Calculated properties

DFT-r2SCAN predicts that Ta2Pd9Au [No. 123] has a colour parameter L* of 83, a CIELAB a* (+ red, − green) of 0.00, a b* of 2 and a C* value in CIELAB color space of 2.